* ordered Sc0.25Al0.75N (Cm, No. 8), substitutional C impurity at the N site (C_N), 2a site, fractional coordinates 0.3, 0, 0.29, growth limit where the defect forms most readily: r2SCAN with HSE06 band edges midgap formation energy 1.05 eV
* calcium pyrotantalate (C2/m, No. 12), substitutional La impurity at the Ca site (La_Ca), in the growth environment that most promotes this defect: r2SCAN with HSE06 band edges midgap formation energy -0.82 eV
* ordered Sr0.8Ca0.2O (I4/m, No. 87), missing Sr atom (V_Sr), in the growth environment that most promotes this defect: r2SCAN with HSE06 band edges midgap formation energy 0.44 eV
* KNbS2 (P6_3/mmc, No. 194), missing S atom (V_S), in the growth environment that most promotes this defect: r2SCAN with HSE06 band edges midgap formation energy 1.92 eV
* Li3AlF6 (Pna21), Mg on Al's site, in the growth that favours it most: r2SCAN with HSE06 band edges (remark: further charges may be stable) midgap formation energy -1.38 eV
* ordered Mg0.25Cd0.25Zn0.5Te (I-42m, No. 121), substitutional Li impurity at the Cd site (Li_Cd), in the growth environment that most promotes this defect: r2SCAN+rVV10 with HSE06 band edges (remark: further charges may be stable) midgap formation energy 0.05 eV
* (H3O)LiSO4 (Pna21), N on O's site, site 4a at 0.01 0.3 0.47, in the growth that favours it most: r2SCAN with HSE06 band edges midgap formation energy 1.28 eV
* La2CuGaSe5 (Cmc21), interstitial H, in the growth that favours it most: r2SCAN+rVV10 with HSE06 band edges midgap formation energy 1.36 eV
* NaDySe2 (R-3m, No. 166), missing Se atom (V_Se), in the growth environment that most promotes this defect: r2SCAN+rVV10 with HSE06 band edges (remark: further charges may be stable) midgap formation energy 0.10 eV
* strontium hexagallate (P6_3/mmc, No. 194), missing Ga atom (V_Ga), 2a site, fractional coordinates 0, 0, 0, growth limit where the defect forms most readily: r2SCAN with HSE06 band edges (remark: further charges may be stable; By its imaginary polar vibration the perfect crystal would distort at 0 K, and these numbers are for the undistorted form) midgap formation energy 3.02 eV
* AsP5 (Cm), Ge on P's site, site 2a at 0.04 0 0.49, in the growth that favours it most: r2SCAN+rVV10 with HSE06 band edges midgap formation energy 0.37 eV
* Ca3AlN3 (P2_1/c, No. 14), H interstitial (H_i), in the growth environment that most promotes this defect: r2SCAN with HSE06 band edges (remark: further charges may be stable) midgap formation energy 0.84 eV
* Ga4TiO8 (C2/m, No. 12), Ga self-interstitial (Ga_i), in the growth environment that most promotes this defect: r2SCAN with HSE06 band edges (remark: further charges may be stable) midgap formation energy -1.61 eV
* tetragonal copper(I) sulfide, substitutional F impurity at the S site (F_S), in the growth environment that most promotes this defect: r2SCAN with HSE06 band edges (remark: further charges may be stable) midgap formation energy 1.61 eV
* Sr2CaO3 (P-3m1), Fe on Ca's site, in the growth that favours it most: r2SCAN with HSE06 band edges midgap formation energy 1.48 eV
* Ir2S3 (Pbcn), Br on S's site, site 8d at 0.15 0.11 0.39, in the growth that favours it most: r2SCAN with HSE06 band edges (remark: further charges may be stable) midgap formation energy 2.37 eV